First-principles data

yttrium indium hafnium selenide (Y₃In₃HfSe₈) in R3̄m by r2SCAN+rVV10 → phonon entropy at 50 K 111 J/(mol K), phonon entropy at 100 K 274 J/(mol K), phonon entropy at 200 K 499 J/(mol K), phonon entropy at 298 K 642 J/(mol K), phonon entropy at 600 K 898 J/(mol K), phonon entropy at 1000 K 1089 J/(mol K)
NbNaO₂F₂ in P2₁/c by r2SCAN → phonon entropy at 50 K 10.8 J/(mol K), phonon entropy at 100 K 37.2 J/(mol K), phonon entropy at 200 K 93.0 J/(mol K), phonon entropy at 298 K 137.4 J/(mol K), phonon entropy at 600 K 229.8 J/(mol K), phonon entropy at 1000 K 303.0 J/(mol K)
MgMn2F6 in P42/mnm by r2SCAN+U → phonon entropy at 50 K 12.6 J/(mol K), phonon entropy at 100 K 53.1 J/(mol K), phonon entropy at 200 K 142.2 J/(mol K), phonon entropy at 298 K 213.3 J/(mol K), phonon entropy at 600 K 357.3 J/(mol K), phonon entropy at 1000 K 468.9 J/(mol K)
gamma-lithium metaborate (LiBO2) by r2SCAN → phonon entropy at 50 K 0.4 J/(mol K), phonon entropy at 100 K 3.6 J/(mol K), phonon entropy at 200 K 17.6 J/(mol K), phonon entropy at 298 K 34.8 J/(mol K), phonon entropy at 600 K 82.8 J/(mol K), phonon entropy at 1000 K 128.0 J/(mol K) [lab value: LiBO2 (monoclinic, P21/c): standard entropy 52 J/(mol K)]
magnesium tin nitride (MgSnN2) in I4̄2d by r2SCAN → phonon entropy at 50 K 4.0 J/(mol K), phonon entropy at 100 K 15.6 J/(mol K), phonon entropy at 200 K 43.2 J/(mol K), phonon entropy at 298 K 68.8 J/(mol K), phonon entropy at 600 K 127.2 J/(mol K), phonon entropy at 1000 K 175.2 J/(mol K)
barium gallate (BaGa2O4) in Cmc2₁ by r2SCAN → phonon entropy at 50 K 15.4 J/(mol K), phonon entropy at 100 K 49.7 J/(mol K), phonon entropy at 200 K 112.7 J/(mol K), phonon entropy at 298 K 162.4 J/(mol K), phonon entropy at 600 K 268.1 J/(mol K), phonon entropy at 1000 K 353.5 J/(mol K)
copper osmium chloride (CuOsCl₆) in C2/m by r2SCAN+rVV10 → phonon entropy at 50 K 38.4 J/(mol K), phonon entropy at 100 K 97.6 J/(mol K), phonon entropy at 200 K 197.6 J/(mol K), phonon entropy at 298 K 268.0 J/(mol K), phonon entropy at 600 K 401.6 J/(mol K), phonon entropy at 1000 K 502.4 J/(mol K)
K₂Ca(SO₄)₂·H₂O in P2₁/m by r2SCAN → phonon entropy at 50 K 32 J/(mol K), phonon entropy at 100 K 102 J/(mol K), phonon entropy at 200 K 224 J/(mol K), phonon entropy at 298 K 318 J/(mol K), phonon entropy at 600 K 525 J/(mol K), phonon entropy at 1000 K 702 J/(mol K) [lab value: standard entropy 326 J/(mol K) for K2Ca(SO4)2(H2O) (syngenite, 298 K)]
SrZn2O3 in Immm by r2SCAN → phonon entropy at 50 K 10.2 J/(mol K), phonon entropy at 100 K 40.8 J/(mol K), phonon entropy at 200 K 101.4 J/(mol K), phonon entropy at 298 K 148.8 J/(mol K), phonon entropy at 600 K 244.8 J/(mol K), phonon entropy at 1000 K 319.2 J/(mol K)
TaSe2 in P-6m2 by r2SCAN+rVV10 → phonon entropy at 50 K 10.8 J/(mol K), phonon entropy at 100 K 34.5 J/(mol K), phonon entropy at 200 K 74.7 J/(mol K), phonon entropy at 298 K 102.3 J/(mol K), phonon entropy at 600 K 153.0 J/(mol K), phonon entropy at 1000 K 190.8 J/(mol K)
AlAsSe₃ in C2/m by r2SCAN+rVV10 → phonon entropy at 50 K 32.0 J/(mol K), phonon entropy at 100 K 73.0 J/(mol K), phonon entropy at 200 K 137.5 J/(mol K), phonon entropy at 298 K 182.0 J/(mol K), phonon entropy at 600 K 266.0 J/(mol K), phonon entropy at 1000 K 328.5 J/(mol K)
thallium gold sulfide (Tl₂Au₄S₃) in Pmmn by r2SCAN → phonon entropy at 50 K 115.2 J/(mol K), phonon entropy at 100 K 213.3 J/(mol K), phonon entropy at 200 K 339.3 J/(mol K), phonon entropy at 298 K 421.2 J/(mol K), phonon entropy at 600 K 573.3 J/(mol K), phonon entropy at 1000 K 686.7 J/(mol K)